Calculated properties

* amorphous Ta₆₄Ca₁₆Fe₁₁Au₉: r²SCAN (remark: a learned potential made the glass; the alloy has partly unmixed) vibrational entropy at 300 K 4.96 k_B per atom, E_ZPE 23.4 meV atom⁻¹
* amorphous Si₀.₇₈B₀.₂₂O₁.₃₅N₀.₃₆: r2SCAN+rVV10 (remark: a learned potential made the glass; the cells have voids) vibrational entropy at 300 K 1.53 k_B per atom, E_ZPE 111 meV atom⁻¹
* amorphous C (2.3 g/cm3): r2SCAN+rVV10 (remark: a learned potential made the glass) vibrational entropy at 300 K 0.687 k_B per atom, E_ZPE 162 meV atom⁻¹
* amorphous Si₀.₆₂H₀.₃₈ (1.868 g/cm3): r2SCAN+rVV10 (remark: a learned potential made the glass) vibrational entropy at 300 K 1.88 k_B per atom, E_ZPE 116 meV atom⁻¹
* amorphous Sb₀.₁Te₀.₉: r2SCAN+rVV10 (remark: a learned potential made the glass) vibrational entropy at 300 K 6.27 k_B per atom, E_ZPE 15.9 meV atom⁻¹
* amorphous SiO₂-B₂O₃-P₂O₅ (15.5 mol% B₂O₃ and 13.5 mol% P₂O₅, balance SiO₂): r2SCAN+rVV10 (remark: a learned potential made the glass; the cells have voids) vibrational entropy at 300 K 1.71 k_B per atom, E_ZPE 111 meV atom⁻¹
* amorphous Te₃₁Ge₂₉Si₂₄Se₁₆: r2SCAN+rVV10 (remark: a learned potential made the glass) vibrational entropy at 300 K 4.55 k_B per atom, E_ZPE 32.3 meV atom⁻¹
* amorphous ZrO₂-SiO₂-BaO (23 mol% SiO₂ and 14 mol% BaO, balance ZrO₂): r2SCAN+rVV10 (remark: a learned potential made the glass) vibrational entropy at 300 K 2.30 k_B per atom, E_ZPE 73.8 meV atom⁻¹
* amorphous As₅₀Te₃₃Sb₁₇: r2SCAN+rVV10 (remark: a learned potential made the glass) vibrational entropy at 300 K 5.38 k_B per atom, E_ZPE 22.2 meV atom⁻¹
* amorphous Si₀.₇₄C₀.₂₆ (2.487 g/cm3): r2SCAN+rVV10 (remark: a learned potential made the glass) vibrational entropy at 300 K 1.86 k_B per atom, E_ZPE 78.4 meV atom⁻¹
* amorphous Al₂O₃-doped HfO₂ (15.6 mol% Al₂O₃): r2SCAN+rVV10 (remark: a learned potential made the glass) vibrational entropy at 300 K 2.24 k_B per atom, E_ZPE 73.2 meV atom⁻¹
* amorphous Y₂O₃/Al₂O₃-doped SiO₂ (15.3 mol% Y₂O₃ and 7.4 mol% Al₂O₃): r2SCAN+rVV10 (remark: a learned potential made the glass) vibrational entropy at 300 K 1.91 k_B per atom, E_ZPE 93.1 meV atom⁻¹
* amorphous H40N30B20Si10 at 1.727 g/cm³: r2SCAN+rVV10 (remark: a learned potential made the glass) vibrational entropy at 300 K 1.013 k_B per atom, E_ZPE 187 meV atom⁻¹
* amorphous In₂O₃-HfO₂-Al₂O₃ (40 mol% HfO₂ and 14.4 mol% Al₂O₃, balance In₂O₃): r2SCAN+rVV10 (remark: a learned potential made the glass) vibrational entropy at 300 K 2.48 k_B per atom, E_ZPE 67.1 meV atom⁻¹
* amorphous Fe₄₈B₃₀Co₂₂: r²SCAN (remark: a learned potential made the glass) vibrational entropy at 300 K 2.72 k_B per atom, E_ZPE 55.7 meV atom⁻¹
* amorphous Si₀.₉₁Ca₀.₀₉O₁.₁₈N₀.₄₈: r2SCAN+rVV10 (remark: a learned potential made the glass) vibrational entropy at 300 K 1.58 k_B per atom, E_ZPE 104 meV atom⁻¹
* amorphous Ta52Al48 oxide: r2SCAN+rVV10 (remark: a learned potential made the glass) vibrational entropy at 300 K 2.08 k_B per atom, E_ZPE 80.1 meV atom⁻¹
* amorphous S₆₁Sb₂₁Si₁₈: r2SCAN+rVV10 (remark: a learned potential made the glass) vibrational entropy at 300 K 3.78 k_B per atom, E_ZPE 44.6 meV atom⁻¹
* amorphous Si58Al42 oxynitride with 18% N: r2SCAN+rVV10 (remark: a learned potential made the glass) vibrational entropy at 300 K 1.55 k_B per atom, E_ZPE 101 meV atom⁻¹
* amorphous Si₀.₈₃Al₀.₁₇O₁.₇₇N₀.₀₉: r2SCAN+rVV10 (remark: a learned potential made the glass) vibrational entropy at 300 K 1.64 k_B per atom, E_ZPE 103 meV atom⁻¹
* amorphous Ga₂O₃-doped ZnO (23.5 mol% Ga₂O₃): r2SCAN+rVV10 (remark: a learned potential made the glass) vibrational entropy at 300 K 2.65 k_B per atom, E_ZPE 63.2 meV atom⁻¹
* amorphous Si₀.₅₃B₀.₄₇O₁.₁₈N₀.₃₉: r2SCAN+rVV10 (remark: a learned potential made the glass; the cells have voids) vibrational entropy at 300 K 1.48 k_B per atom, E_ZPE 119 meV atom⁻¹
* amorphous C₅₇Si₂₈O₁₀H₅ (2.458 g/cm3): r2SCAN+rVV10 (remark: a learned potential made the glass) vibrational entropy at 300 K 1.177 k_B per atom, E_ZPE 131 meV atom⁻¹
* amorphous Ni₆₅Hf₁₆N₁₀Co₉: r²SCAN (remark: a learned potential made the glass) vibrational entropy at 300 K 3.69 k_B per atom, E_ZPE 38.0 meV atom⁻¹
* amorphous As9Se91: r2SCAN+rVV10 (remark: a learned potential made the glass) vibrational entropy at 300 K 5.35 k_B per atom, E_ZPE 24.5 meV atom⁻¹
* amorphous Co₇₂Fe₁₈B₁₀: r²SCAN (remark: a learned potential made the glass) vibrational entropy at 300 K 3.33 k_B per atom, E_ZPE 42.0 meV atom⁻¹
* amorphous Si₀.₇₆H₀.₂₄ (2.129 g/cm3): r2SCAN+rVV10 (remark: a learned potential made the glass) vibrational entropy at 300 K 2.08 k_B per atom, E_ZPE 94.2 meV atom⁻¹
* amorphous Si₀.₁₈C₀.₅₇H₀.₂₅ (2.700 g/cm3): r2SCAN+rVV10 (remark: a learned potential made the glass; the glass is under strong stress) vibrational entropy at 300 K 0.771 k_B per atom, E_ZPE 181 meV atom⁻¹
* amorphous Y86La8Al6 oxide: r2SCAN+rVV10 (remark: a learned potential made the glass) vibrational entropy at 300 K 2.60 k_B per atom, E_ZPE 59.0 meV atom⁻¹
* amorphous AlO₀.₇₇N₀.₄₉: r2SCAN+rVV10 (remark: a learned potential made the glass) vibrational entropy at 300 K 1.49 k_B per atom, E_ZPE 93.1 meV atom⁻¹
* amorphous As31Ge31S38: r2SCAN+rVV10 (remark: a learned potential made the glass) vibrational entropy at 300 K 4.03 k_B per atom, E_ZPE 35.7 meV atom⁻¹
* amorphous Mo68Ta26Si6: r²SCAN (remark: a learned potential made the glass; some cells are partly ordered) vibrational entropy at 300 K 4.11 k_B per atom, E_ZPE 30.8 meV atom⁻¹